First-principles data

When PdLi2Sb in F-43m, cubic is calculated with r2SCAN, the logarithmic mean energy of the phonons that couple in r2SCAN is 12.4 meV, the London penetration depth without defects in r2SCAN is 39 nm, the coherence length without defects in r2SCAN is 1940 nm and the product of λ and the phonons' mean square energy in r2SCAN is 164 meV².
We ran r2SCAN on AuTl2 in I4/mcm and found that its logarithmic mean energy of the phonons that couple in r2SCAN is 3.6 meV, its London penetration depth without defects in r2SCAN is 54 nm, its coherence length without defects in r2SCAN is 206 nm, its spread of the superconducting gap over the Fermi surface in r2SCAN is 15 % and its product of λ and the phonons' mean square energy in r2SCAN is 24 meV².